formula; space group; functional; result
C15 ZrMo2; No. 227; BEEF-vdW; unit cell volume (24 atoms) 442.3 Å³
AuIn2AsTe2; No. 119; PBEsol; "volume of the unit cell 372.0 Å³; number of atoms in the cell 12"
tungsten thallium fluoride WTlF6; No. 148; PBEsol; "volume of the unit cell (hexagonal axes) 587.0 Å³; number of atoms in the cell 24; volume per atom 24.46 Å³"
K3Mg2Mn4Zn6P9; No. 12; r2SCAN; volume of the unit cell (48 atoms) 989.8 Å³